{"formula": "MgTi3O", "sg": "No. 63", "xc": "DFT-r2SCAN", "remark": "the magnetic order is undecided", "total moment μ_tot [μB per formula unit]": 0.00}
{"formula": "BaI2 (barium iodide)", "sg": "No. 225", "xc": "DFT-HSE06", "total moment μ_tot [μB per formula unit]": 0.00}
{"formula": "Ta2BSe2", "sg": "No. 164", "xc": "r2SCAN+rVV10", "total moment μ_tot [μB per formula unit]": 0.00}
{"formula": "LiCuSb", "sg": "No. 216", "xc": "DFT-r2SCAN", "total moment μ_tot [μB per formula unit]": 0.00}
{"formula": "Ba2TiReO6", "sg": "P63/mmc", "xc": "DFT-r2SCAN", "total moment μ_tot [μB per formula unit]": 0.00}
{"formula": "MnNiP", "sg": "No. 123", "xc": "r2SCAN+rVV10", "total moment μ_tot [μB per formula unit]": 0.00}
{"formula": "ThRh2Si2", "sg": "No. 139", "xc": "DFT-r2SCAN", "total moment μ_tot [μB per formula unit]": 0.00}
{"formula": "Mg3Ge2Te2", "sg": "P-3m1", "xc": "r2SCAN+rVV10", "total moment μ_tot [μB per formula unit]": 0.00}
{"formula": "CsAlSeS", "sg": "No. 15", "xc": "DFT-HSE06", "total moment μ_tot [μB per formula unit]": 0.00}
{"formula": "LaMn2Si2", "sg": "No. 139", "xc": "MS2", "remark": "other calculations of this phase find no net moment", "total moment μ_tot [μB per formula unit]": 4.00}
{"formula": "CuAl2-type Zr2Ni", "xc": "vdW-DF-cx", "total moment μ_tot [μB per formula unit]": 0.00}
{"formula": "Sr2Fe3As4", "sg": "No. 13", "xc": "DFT-r2SCAN", "remark": "the magnetic order is undecided", "total moment μ_tot [μB per formula unit]": 0.00}